We ran DFT-PBEsol on the (101) surface of SmB2C2 (#127) (6.1 Å slab) and found that its mean distance to the nearest neighbour is 1.687 Å, its distance between the film's outermost nuclei is 4.917 Å and its shortest distance between two atoms is 1.455 Å.
We ran DFT-r2SCAN on Ru4ZrMg (#216) ((001)-plane biaxial strain: +3%, cell clamped out of plane) and found that its mean distance to the nearest neighbour is 2.742 Å, its shortest distance from Mg to its first shell of neighbours is 3.023 Å and its longest distance from Mg to its first shell of neighbours is 3.209 Å.
When SnHgCu2Te4 (#121) (shear strain of +2.25% between the [110] and [001] directions) is calculated with DFT-r2SCAN, the mean distance to the nearest neighbour is 2.640 Å, the shortest distance from Hg to its first shell of neighbours is 2.846 Å and the longest distance from Hg to its first shell of neighbours is 2.848 Å.
We ran DFT-PBEsol on Al2Co4Ir (#160) (using the IrCo4Ni2 cell parameters) and found that its mean distance to the nearest neighbour is 2.433 Å and its mean distance from the Al site to its 12 nearest neighbours is 2.516 Å.
When the (101) surface of Ta5W (P4/mmm) (12.4 Å film) is calculated with DFT-r2SCAN, the mean distance to the nearest neighbour is 2.755 Å, the distance between the film's outermost nuclei is 11.03 Å and the shortest distance between two atoms is 2.631 Å.
When Pt2Co (#71) (uudd state) is calculated with DFT-PBEsol, the mean distance to the nearest neighbour is 2.641 Å.
When the (100) surface of MnMg4STe4 (#82) (4.9 Å slab) is calculated with DFT-PBEsol, the mean distance to the nearest neighbour is 2.595 Å, the distance between the film's outermost nuclei is 3.773 Å and the shortest distance between two atoms is 2.450 Å.
When the (010) surface of SrI2 (Pbca) (7.6 Å film) is calculated with DFT-HSE06, the mean distance to the nearest neighbour is 3.202 Å, the distance between the film's outermost nuclei is 4.483 Å and the shortest distance between two atoms is 3.188 Å.
We ran DFT-r2SCAN on the (11-20) surface of In4AlN2As3 (R3m) (5.9 Å film) and found that its mean distance to the nearest neighbour is 2.239 Å, its distance between the film's outermost nuclei is 4.928 Å and its shortest distance between two atoms is 1.785 Å.
We ran DFT-r2SCAN on the (100) surface of WSi2C3 (#44) (7.6 Å slab) and found that its mean distance to the nearest neighbour is 1.868 Å, its distance between the film's outermost nuclei is 6.091 Å and its shortest distance between two atoms is 1.788 Å.
When γ′-trinickel aluminide (#221) (+2% uniaxial deformation along [001], cell otherwise fixed) is calculated with DFT-r2SCAN, the mean distance to the nearest neighbour is 2.493 Å, the shortest distance from Ni to its first shell of neighbours is 2.493 Å and the longest distance from Ni to its first shell of neighbours is 2.518 Å.
We ran DFT-r2SCAN on Ga2NiCoCa (#131) (using the CaCoNiSi2 cell parameters) and found that its mean distance to the nearest neighbour is 2.440 Å and its mean distance from the Ga site to its 5 nearest neighbours is 2.333 Å.
When the (001) surface of Sn2RhLa (#63) (6.9 Å slab) is calculated with DFT-r2SCAN, the mean distance to the nearest neighbour is 2.800 Å, the distance between the film's outermost nuclei is 4.973 Å and the shortest distance between two atoms is 2.584 Å.
When the (010) surface of Ag3Au2 (#43) (10.5 Å slab) is calculated with DFT-r2SCAN, the mean distance to the nearest neighbour is 2.816 Å, the distance between the film's outermost nuclei is 9.354 Å and the shortest distance between two atoms is 2.754 Å.
When the (11-20) surface of NaSmSe2 (R-3m) (6.3 Å film) is calculated with DFT-PBEsol, the mean distance to the nearest neighbour is 2.848 Å, the distance between the film's outermost nuclei is 4.221 Å and the shortest distance between two atoms is 2.819 Å.
We ran DFT-r2SCAN on Ta8NbV5 (Pm) (-3% uniaxial strain along [100], other dimensions held) and found that its mean distance to the nearest neighbour is 2.623 Å, its shortest distance from Nb to its first shell of neighbours is 2.630 Å and its longest distance from Nb to its first shell of neighbours is 2.841 Å.
When Al2In2PSb3 (#160) (using the In2Ga2PSb3 cell parameters) is calculated with DFT-r2SCAN, the mean distance to the nearest neighbour is 2.609 Å and the mean distance from the Al site to its 4 nearest neighbours is 2.634 Å.
When Bi2AlGa (#25) ((001)-plane biaxial strain: +3%, cell clamped out of plane) is calculated with DFT-r2SCAN, the mean distance to the nearest neighbour is 2.809 Å, the shortest distance from Ga to its first shell of neighbours is 2.806 Å and the longest distance from Ga to its first shell of neighbours is 2.811 Å.
When an isolated sheet of Sn5Ge3O8 (#25) (2L) is calculated with r2SCAN+rVV10, the mean distance to the nearest neighbour is 2.110 Å, the height between the outermost atoms is 16.39 Å and the mean spacing of the layers is 9.356 Å.
We ran DFT-r2SCAN on Sr2Cu3O5 (Immm) (+0.75% shear strain between [010] and [001]) and found that its mean distance to the nearest neighbour is 2.077 Å, its shortest distance from O to its first shell of neighbours is 1.921 Å and its longest distance from O to its first shell of neighbours is 2.134 Å.
We ran DFT-r2SCAN on VNb3 (Fm-3m) (on the lattice of TiNb3) and found that its mean distance to the nearest neighbour is 2.846 Å and its mean distance from the V site to its 8 nearest neighbours is 2.846 Å.
We ran DFT-HSE06 on the (110) surface of LaBiO2Se (P21/m) (10.3 Å film) and found that its mean distance to the nearest neighbour is 2.423 Å, its distance between the film's outermost nuclei is 8.632 Å and its shortest distance between two atoms is 2.188 Å.
We ran r2SCAN+D3(BJ) on In4SeS3 (#8) ((100)-plane biaxial strain: +1%, cell clamped out of plane) and found that its mean distance to the nearest neighbour is 2.549 Å, its shortest distance from S to its first shell of neighbours is 2.529 Å and its longest distance from S to its first shell of neighbours is 2.543 Å.
We ran DFT-HSE06 on the (100) surface of CuCsSe (#63) (5.4 Å slab) and found that its mean distance to the nearest neighbour is 2.665 Å, its distance between the film's outermost nuclei is 3.994 Å and its shortest distance between two atoms is 2.280 Å.
We ran DFT-PBEsol on Ga3InP3Sb (#156) (using the InGa3As3Sb cell parameters) and found that its mean distance to the nearest neighbour is 2.489 Å and its mean distance from the P site to its 4 nearest neighbours is 2.520 Å.
We ran DFT-r2SCAN on HgCd2Mg2Te5 (#8) ((001)-plane biaxial strain: +2%, cell clamped out of plane) and found that its mean distance to the nearest neighbour is 2.845 Å, its shortest distance from Cd to its first shell of neighbours is 2.867 Å and its longest distance from Cd to its first shell of neighbours is 2.881 Å.
When Ti4BN3 (#221) (using the Hf4BN3 cell parameters) is calculated with DFT-r2SCAN, the mean distance to the nearest neighbour is 2.290 Å and the mean distance from the Ti site to its 6 nearest neighbours is 2.290 Å.
When Ca2RbCl5 (#71) (shear strain of +1.2% between the [010] and [100] directions) is calculated with DFT-HSE06, the mean distance to the nearest neighbour is 2.865 Å, the shortest distance from Ca to its first shell of neighbours is 2.711 Å and the longest distance from Ca to its first shell of neighbours is 2.882 Å.
When InCo3Mg2 (#65) (using the Mg2Rh3In cell parameters) is calculated with DFT-PBEsol (remark: doubtful), the mean distance to the nearest neighbour is 2.696 Å and the mean distance from the Co site to its 8 nearest neighbours is 2.701 Å.
We ran DFT-PBEsol on Pb2ZnSe2Te (I-4m2) (on the lattice of Cd2ZnSe2Te) and found that its mean distance to the nearest neighbour is 2.561 Å and its mean distance from the Pb site to its 4 nearest neighbours is 2.814 Å.
When the (100) surface of In2AlAs2Sb (I-4m2) (10.8 Å film) is calculated with DFT-HSE06, the mean distance to the nearest neighbour is 2.581 Å, the distance between the film's outermost nuclei is 9.574 Å and the shortest distance between two atoms is 2.428 Å.
When Ru2B3 (P63/mmc) (+2.25% shear strain between [11-20] and [0001]) is calculated with DFT-r2SCAN, the mean distance to the nearest neighbour is 2.036 Å, the shortest distance from Ru to its first shell of neighbours is 2.166 Å and the longest distance from Ru to its first shell of neighbours is 2.214 Å.